DFT results

We ran DFT (LDA) on Fe6Co (R-3) and found that its magnetic moment per atom is 2.16 Bohr magnetons per atom.
We ran DFT (r2SCAN) on ReOs3B4 (P-6m2) and found that its lowest principal value of ρe-ph at 300 K from the r2SCAN functional is 7.66 μΩ-cm, its maximum-to-minimum directional resistivity ratio from the r²SCAN functional is 2.20, its phonon-limited electrical resistivity at 77 K from the Ziman formula is 0.93 μΩ-cm, its temperature coefficient of the phonon-limited resistivity at 300 K in r2SCAN is 0.434 % per K, its Drude momentum relaxation time at T = 300 K calculated with r²SCAN is 15.0 fs and its r2SCAN plasma frequency is 5.90 eV.
When CdSiN2 (R-3m) is calculated with TASK, the theoretical bandgap energy is 0.00 eV.
We ran r2SCAN+U on Ca3Co2O5 (Pmn2_1) and found that its V/N is 13.0 Å^3/atom.
We ran MACE-MPA-0 (machine-learned potential) on Zr6AlC (R-3) (remark: without LO-TO splitting) and found that its top zone-centre optical mode is 465 cm-1.
When the point defect Va_O in bixbyite In2O3 is calculated with r2SCAN with HSE06 band edges (remark: further charges may be stable), the trap level Et − Ev (2+/+) is 2.37 eV, the trap depth Ec − Et (2+/+) is 0.23 eV, the trap level Et − Ev (+/0) is 2.56 eV and the trap depth Ec − Et (+/0) is 0.03 eV.
We ran DFT (LDA) on Be2C3 (Pnnm) and found that its lowest q = 0 optical phonon frequency ν_opt (minus sign if imaginary) is 263.7 cm-1, its mean electronic dielectric constant ε∞ is 7.458 and its zero-frequency electronic refractive index (directional average) is 2.731.
When interstitial H in CuAlSeS (I212121) (in the growth that favours it most) is calculated with r2SCAN with HSE06 band edges, the formation energy at the VBM for charge state +1 is 0.89 eV, the formation energy at the VBM for charge state 0 is 1.95 eV and the formation energy at the VBM for charge state -1 is 3.08 eV.
When BaZn2GaAl (I4mm) is calculated with DFT (r2SCAN), the ΔEf is -0.31 eV per atom.
When Sr2AgAuO4 (C2/m) is calculated with MS0, the V/N is 15.9 Å^3/atom.
When CaPtH2 (R-3m) is calculated with PET-MAD-S 1.6 (machine-learned potential), the GH is 20.62 GPa, the VRH-averaged elastic modulus E is 55.10 GPa, the single-crystal elastic constant C11 is 84.74 GPa, the single-crystal elastic constant C12 is 33.85 GPa, the single-crystal elastic constant C13 is 44.50 GPa and the single-crystal elastic constant C33 is 91.78 GPa.
When YAgGa (C2/m) is calculated with DFT (r2SCAN), the real relative permittivity (n² − k²) at 633 nm is -4.2 and the imaginary part of the dielectric constant at a wavelength of 633 nm is 13.
When CsGdW2O8 (P-3m1) is calculated with DFT (r2SCAN), the cesium electric field gradient (Vzz) is -4.26 ×10²¹ V/m², the asymmetry parameter η of the Cs EFG tensor is 0.00, the absolute value of eQV_zz/h at the cesium nucleus is 0.353 MHz, the frequency of the uppermost Cs NQR line is 0.076 MHz, the gadolinium electric field gradient (Vzz) is -7.28 ×10²¹ V/m² and the asymmetry parameter η of the Gd EFG tensor is 0.00.
When kingite (Al3(PO4)2F3·7H2O) is calculated with r2SCAN+rVV10, the single-crystal elastic constant C44 is 37.7 GPa, the single-crystal elastic constant C55 is 46.1 GPa, the single-crystal elastic constant C66 is 21.7 GPa, the single-crystal elastic constant C14 is 1.7 GPa, the single-crystal elastic constant C15 is -3.4 GPa and the single-crystal elastic constant C16 is 1.3 GPa.
We ran DFT (r2SCAN) on Ti3WN4 (Pm-3m) and found that its density is 8.28 g/cc, its cohesive energy is 6.59 eV per atom and its DOS at the Fermi level is 0.49 per eV per atom.
We ran DD-RSH-CAM on Nb on Ga's site in ZnInGaO4 (R3m) (remark: further charges may be stable) and found that its emission FWHM at 300 K for hole capture in charge state +1 is 0.72 eV.